DFT results

Y3Pt4Si2 (C2/m)
functional: DFT-r2SCAN
interband contribution to ε_2 at 3 eV: 11
interband contribution to ε_2 at 5 eV: 7.4

CaScGa2 (P4/mmm)
functional: DFT-r2SCAN
interband contribution to ε_2 at 3 eV: 13
interband contribution to ε_2 at 5 eV: 6.1

Zn₃NiLa₄ (P4/mmm)
functional: DFT-r2SCAN
interband contribution to ε_2 at 3 eV: 9.2
interband contribution to ε_2 at 5 eV: 6.8

Ru₂Ba₂Ge₂N (C2/m)
functional: DFT-r2SCAN
interband contribution to ε_2 at 3 eV: 9.8
interband contribution to ε_2 at 5 eV: 5.4

Ni₂LuB₂C (I4/mmm)
functional: DFT-r2SCAN
interband contribution to ε_2 at 3 eV: 14
interband contribution to ε_2 at 5 eV: 5.7

Ir₂BaGe₂ (I4/mmm)
functional: DFT-r2SCAN
interband contribution to ε_2 at 3 eV: 10
interband contribution to ε_2 at 5 eV: 6.7

Ga₂CoSc (Pnma)
functional: DFT-r2SCAN
interband contribution to ε_2 at 0.5 eV: 39
interband contribution to ε_2 at 0.75 eV: 33
interband contribution to ε_2 at 1 eV: 27
interband contribution to ε_2 at 1.25 eV: 29
interband contribution to ε_2 at 1.5 eV: 25
interband contribution to ε_2 at 2 eV: 23

SnPd₆Sb (P4/mmm)
functional: DFT-r2SCAN
interband contribution to ε_2 at 3 eV: 11
interband contribution to ε_2 at 5 eV: 6.5